r2SCAN meta-GGA predicts that hexagonal Sc3CoAl3Sn2 [P-62m, #189] has a V_zz(Sc) of -0.96 ×10²¹ V/m², a quadrupole asymmetry parameter for scandium of 0.41, an absolute value of the nuclear quadrupole coupling constant of scandium of 5.09 MHz, a highest Sc NQR frequency of 1.07 MHz, a V_zz(Co) of 2.83 ×10²¹ V/m² and a quadrupole asymmetry parameter for cobalt of 0.00. r2SCAN meta-GGA predicts that monoclinic TiPtCu2 [P21/m, #11] has a V_zz(Ti) of 1.61 ×10²¹ V/m², a quadrupole asymmetry parameter for titanium of 0.46, an absolute value of the nuclear quadrupole coupling constant of titanium of 9.63 MHz and a highest Ti NQR frequency of 2.02 MHz. r2SCAN meta-GGA gives AgF [P63/mmc] a V_zz(Ag) of -1.10 ×10²¹ V/m², a quadrupole asymmetry parameter for silver of 0.00, a V_zz(F) of 0.91 ×10²¹ V/m² and a quadrupole asymmetry parameter for fluorine of 0.00. r2SCAN meta-GGA predicts that monoclinic LaPd9Cu3 [C2/m, #12] has a V_zz(La) of 0.49 ×10²¹ V/m², a quadrupole asymmetry parameter for lanthanum of 0.20, an absolute value of the nuclear quadrupole coupling constant of lanthanum of 2.43 MHz and a highest La NQR frequency of 0.518 MHz. r2SCAN+rVV10 gives monoclinic FeNb4S8 [C2/m, #12] a V_zz(Fe) of 11.6 ×10²¹ V/m² and a quadrupole asymmetry parameter for iron of 0.17. r2SCAN meta-GGA gives tetragonal TaZn2Al [P4/mmm, #123] a V_zz(Ta) of -1.65 ×10²¹ V/m², a quadrupole asymmetry parameter for tantalum of 0.00, an absolute value of the nuclear quadrupole coupling constant of tantalum of 126 MHz, a highest Ta NQR frequency of 27.1 MHz, a V_zz(Zn) of 6.33 ×10²¹ V/m² and a quadrupole asymmetry parameter for zinc of 0.09. r2SCAN+rVV10 predicts that orthorhombic FrFe2S3 [Cmcm, #63] has a V_zz(Fr) of 4.72 ×10²¹ V/m², a quadrupole asymmetry parameter for francium of 0.89, a V_zz(Fe) of 3.04 ×10²¹ V/m² and a quadrupole asymmetry parameter for iron of 0.65. r2SCAN meta-GGA gives monoclinic Zr5Ta [Cm, #8] a V_zz(Ta) of -7.20 ×10²¹ V/m², a quadrupole asymmetry parameter for tantalum of 0.69, an absolute value of the nuclear quadrupole coupling constant of tantalum of 552 MHz and a highest Ta NQR frequency of 112 MHz. r2SCAN+U predicts that monoclinic Ca3YV4O12 [Pm, #6] has a V_zz(Y) of -5.81 ×10²¹ V/m² and a quadrupole asymmetry parameter for yttrium of 0.05. r2SCAN+rVV10 gives rhombohedral CsTbS2 [R-3m, #166] a V_zz(Cs) of -17.7 ×10²¹ V/m², a quadrupole asymmetry parameter for cesium of 0.00, an absolute value of the nuclear quadrupole coupling constant of cesium of 1.47 MHz, a highest Cs NQR frequency of 0.314 MHz, a V_zz(S) of -0.198 ×10²¹ V/m² and a quadrupole asymmetry parameter for sulfur of 0.00. r2SCAN+rVV10 predicts that C8H14N6S2Zn [P-1] has a V_zz(Zn) of 7.46 ×10²¹ V/m², a quadrupole asymmetry parameter for zinc of 0.32, an absolute value of the nuclear quadrupole coupling constant of zinc of 22.0 MHz and a highest Zn NQR frequency of 6.47 MHz. r2SCAN+rVV10 predicts that tetragonal La5InS4 [I4/m, #87] has a V_zz(In) of 6.90 ×10²¹ V/m², a quadrupole asymmetry parameter for indium of 0.00, an absolute value of the nuclear quadrupole coupling constant of indium of 129 MHz, a highest In NQR frequency of 21.5 MHz, a V_zz(S) of -0.67 ×10²¹ V/m² and a quadrupole asymmetry parameter for sulfur of 0.17. r2SCAN meta-GGA predicts that orthorhombic W2CoIr5 [Amm2, #38] has a V_zz(Co) of -2.24 ×10²¹ V/m², a quadrupole asymmetry parameter for cobalt of 0.39, an absolute value of the nuclear quadrupole coupling constant of cobalt of 22.7 MHz and a highest Co NQR frequency of 4.79 MHz. r2SCAN meta-GGA gives tetragonal Y4Ga2C [I4/mmm, #139] a V_zz(Ga) of 7.99 ×10²¹ V/m², a quadrupole asymmetry parameter for gallium of 0.00, an absolute value of the nuclear quadrupole coupling constant of gallium of 33.0 MHz, a highest Ga NQR frequency of 16.5 MHz, a V_zz(C) of 0.25 ×10²¹ V/m² and a quadrupole asymmetry parameter for carbon of 0.00. r2SCAN+rVV10 gives BiSbSeBr [R-3m] a V_zz(Bi) of 1.97 ×10²¹ V/m², a quadrupole asymmetry parameter for bismuth of 0.00, an absolute value of the nuclear quadrupole coupling constant of bismuth of 20.1 MHz, a highest Bi NQR frequency of 3.34 MHz, a V_zz(Sb) of -11.6 ×10²¹ V/m² and a quadrupole asymmetry parameter for antimony of 0.00. r2SCAN meta-GGA gives monoclinic BiTiSe2 [P2/c, #13] a V_zz(Bi) of 70.9 ×10²¹ V/m², a quadrupole asymmetry parameter for bismuth of 0.06, an absolute value of the nuclear quadrupole coupling constant of bismuth of 724 MHz, a highest Bi NQR frequency of 121 MHz, a V_zz(Ti) of -3.11 ×10²¹ V/m² and a quadrupole asymmetry parameter for titanium of 0.05. r2SCAN meta-GGA gives monoclinic Ba3PdZn [P21/m, #11] a V_zz(Pd) of 6.49 ×10²¹ V/m², a quadrupole asymmetry parameter for palladium of 0.84, an absolute value of the nuclear quadrupole coupling constant of palladium of 104 MHz, a highest Pd NQR frequency of 28.1 MHz, a V_zz(Zn) of -3.63 ×10²¹ V/m² and a quadrupole asymmetry parameter for zinc of 0.51. r2SCAN meta-GGA predicts that tetragonal DyRu2Ge2 [I4/mmm, #139] has a V_zz(Ru) of 4.54 ×10²¹ V/m², a quadrupole asymmetry parameter for ruthenium of 0.00, an absolute value of the nuclear quadrupole coupling constant of ruthenium of 50.5 MHz, a highest Ru NQR frequency of 15.1 MHz, a V_zz(Ge) of 6.76 ×10²¹ V/m² and a quadrupole asymmetry parameter for germanium of 0.00. r2SCAN+rVV10 gives triclinic C24H32N10O10Zn [P-1, #2] a V_zz(Zn) of 3.92 ×10²¹ V/m², a quadrupole asymmetry parameter for zinc of 0.82, an absolute value of the nuclear quadrupole coupling constant of zinc of 11.6 MHz and a highest Zn NQR frequency of 3.15 MHz. r2SCAN+rVV10 gives monoclinic RbHgPuTe3 [P21/m, #11] a V_zz(Rb) of 1.72 ×10²¹ V/m², a quadrupole asymmetry parameter for rubidium of 0.06, an absolute value of the nuclear quadrupole coupling constant of rubidium of 5.55 MHz and a highest Rb NQR frequency of 2.77 MHz. r2SCAN meta-GGA gives Mg2Zr [I4/mmm] a V_zz(Mg) of -0.10 ×10²¹ V/m², a quadrupole asymmetry parameter for magnesium of 0.22, an absolute value of the nuclear quadrupole coupling constant of magnesium of 0.469 MHz, a highest Mg NQR frequency of 0.139 MHz, a V_zz(Zr) of 2.91 ×10²¹ V/m² and a quadrupole asymmetry parameter for zirconium of 0.52. r2SCAN+U+rVV10 gives WHBr6 [P-1] a V_zz(W) of -26.0 ×10²¹ V/m², a quadrupole asymmetry parameter for tungsten of 0.01, a V_zz(H) of 0.48 ×10²¹ V/m², a quadrupole asymmetry parameter for hydrogen of 0.28, an absolute value of the nuclear quadrupole coupling constant of hydrogen of 0.033 MHz and a highest H NQR frequency of 0.027 MHz. r2SCAN meta-GGA predicts that monoclinic Ti5Al2 [C2/m, #12] has a V_zz(Al) of 1.16 ×10²¹ V/m², a quadrupole asymmetry parameter for aluminum of 0.48, an absolute value of the nuclear quadrupole coupling constant of aluminum of 4.12 MHz and a highest Al NQR frequency of 1.19 MHz. r2SCAN+rVV10 gives orthorhombic Sr2BiAlTe5 [Cmc21, #36] a V_zz(Bi) of -11.1 ×10²¹ V/m², a quadrupole asymmetry parameter for bismuth of 0.42, an absolute value of the nuclear quadrupole coupling constant of bismuth of 113 MHz, a highest Bi NQR frequency of 18.6 MHz, a V_zz(Al) of -1.12 ×10²¹ V/m² and a quadrupole asymmetry parameter for aluminum of 0.39.